First-principles data

compound	space group	functional	remark	result
CuBiO2	C2/m	LDA	-	unit cell volume (Z = 4) 266.5 Å³; volume per atom 16.65 Å³
CdHgS2	Pca21	PBEsol	-	unit cell volume 402.6 Å³; number of formula units Z 4
monoclinic PtCr<sub>6</sub>	C2/m	r2SCAN	-	unit cell volume (98 atoms) 1314 Å³
zinc-blende InP	F-43m	SevenNet-l3i5+D3(BJ) (machine-learned potential)	-	unit cell volume (8 atoms) 204.7 Å³
orthorhombic MnBa<sub>2</sub>N<sub>4</sub>	Fmmm	r2SCAN	-	unit cell volume (28 atoms) 436.3 Å³; volume per atom 15.58 Å³
Rb2La6SnGeTe6	Fm-3m	r2SCAN+rVV10	-	unit cell volume 2273 Å³; number of formula units Z 4
orthorhombic Ac<sub>4</sub>N<sub>2</sub>O<sub>2</sub>BrCl	C222	PBEsol	-	unit cell volume 473.8 Å³; number of formula units Z 2
NiAs-type chromium monoantimonide	P6<sub>3</sub>/mmc	LDA	-	unit cell volume 75.98 Å³; number of formula units Z 2; volume per atom 19.00 Å³
rhombohedral SiGe<sub>7</sub>	R3	PBE	-	unit cell volume (hexagonal axes) 516.6 Å³; number of formula units Z 3
orthorhombic SiCH5Cl	#36	r2SCAN+D4	-	unit cell volume 453.1 Å³; number of atoms in the cell 32
monoclinic LaBS<sub>3</sub>	C2/m	r2SCAN+D3(BJ)-ATM+SOC	-	unit cell volume (20 atoms) 387.0 Å³
tetragonal TlLi<sub>3</sub>P<sub>2</sub>	I-42d	r2SCAN	-	unit cell volume 447.8 Å³; number of formula units Z 4
monoclinic Hg<sub>2</sub>CuRh<sub>3</sub>Mg<sub>15</sub>	C2/m	PBEsol	-	unit cell volume (Z = 2) 820.5 Å³; volume per atom 19.54 Å³
tetragonal monocalcium ferrite	I-4	r2SCAN+U	-	unit cell volume 213.5 Å³; number of formula units Z 2; volume per atom 15.25 Å³
cubic PdNiSi	F-43m	PBEsol	-	unit cell volume 164.5 Å³; number of formula units Z 4
A-type lanthanum(III) oxide	-	PET-OMat-S (machine-learned potential)	-	unit cell volume (5 atoms) 82.96 Å³
orthorhombic carborundum	Imm2	GFN1-xTB (tight binding)	-	unit cell volume 233.2 Å³; number of formula units Z 10
tetragonal Ga<sub>4</sub>ScN<sub>5</sub>	I4/m	HSE06	-	unit cell volume 195.5 Å³; number of formula units Z 2; volume per atom 9.774 Å³
monoclinic AlLa<sub>4</sub>SbS<sub>2</sub>	P2/m	r2SCAN	-	unit cell volume (8 atoms) 238.7 Å³
monoclinic GaInS<sub>2</sub>	C2/c	PET-OMAD-S (machine-learned potential)	-	unit cell volume 371.1 Å³; number of formula units Z 4
orthorhombic PtGd<sub>2</sub>	Pnma	r2SCAN	-	unit cell volume 308.5 Å³; number of atoms in the cell 12; volume per atom 25.71 Å³
rhombohedral Sr<sub>2</sub>BaI<sub>6</sub>	R-3m	rVV10	-	unit cell volume (hexagonal axes) 1261 Å³; number of atoms in the cell 27
orthorhombic AlRu<sub>5</sub>Nb<sub>2</sub>	Pmmm	PBEsol	-	unit cell volume 115.5 Å³; number of formula units Z 1
trigonal Mg<sub>2</sub>SeI<sub>2</sub>	P-3m1	r2SCAN+D4	-	unit cell volume 142.1 Å³; number of atoms in the cell 5; volume per atom 28.42 Å³
Sr5MgSe5S	Cm	PBEsol	-	unit cell volume 664.8 Å³; number of formula units Z 2; volume per atom 27.70 Å³
A-type Lu2O3	P-3m1	r2SCAN	-	unit cell volume 61.70 Å³; number of formula units Z 1
NbO(PO4)	I-4m2	r2SCAN	-	unit cell volume (Z = 2) 164.2 Å³
hexagonal ferrous selenide	P6<sub>3</sub>mc	PBE	not the ground state	unit cell volume (4 atoms) 88.08 Å³
orthorhombic In<sub>6</sub>Mg<sub>2</sub>SrBa	C222	PET-OMat-S (machine-learned potential)	-	unit cell volume 592.7 Å³; number of formula units Z 2
anti-Ruddlesden-Popper Ca<sub>4</sub>P<sub>2</sub>O	-	PBE	-	unit cell volume (14 atoms) 306.3 Å³
orthorhombic SnZrHf<sub>2</sub>O<sub>8</sub>	Pmm2	MACE-MPA-0 (machine-learned potential)	-	unit cell volume (Z = 1) 138.1 Å³
tetragonal Ni<sub>5</sub>MoSi<sub>6</sub>	P4mm	HSE06	-	unit cell volume 142.0 Å³; number of atoms in the cell 12